Simulation summary

* Ta$_{4}$BS$_{5}$ (C2/m): r²SCAN+rVV10 volume of the conventional unit cell 345.8 Å³, number of formula units Z 2, volume per atom 17.29 Å³
* alpha-Gd$_{2}$Si$_{2}$O$_{7}$: r2SCAN volume of the conventional unit cell (44 atoms) 542.5 Å³
* PoO(TeO$_{3}$) (P2$_{1}$2$_{1}$2$_{1}$): r²SCAN+rVV10 volume of the conventional unit cell (Z = 4) 361.9 Å³
* Cs$_{2}$SnSe$_{3}$ (C2/m): r2SCAN volume of the conventional unit cell (Z = 4) 988.8 Å³
* Mn$_{3}$BiI$_{3}$ (Pm): HSE12s (remark: not the ground state; doubtful: it relaxed to a cell whose proportions differ from the given one's by over 8%) volume of the conventional unit cell (7 atoms) 287.9 Å³
* RbSn (C2/c): r2SCAN volume of the conventional unit cell (32 atoms) 1413 Å³
* K2Ba2GaGe2 (Cmcm): r2SCAN volume of the conventional unit cell 1198 Å³, number of atoms in the cell 28
* AlNbO$_{3}$ (P$\bar{6}$m2): r2SCAN volume of the conventional unit cell 50.95 Å³, number of formula units Z 1, volume per atom 10.19 Å³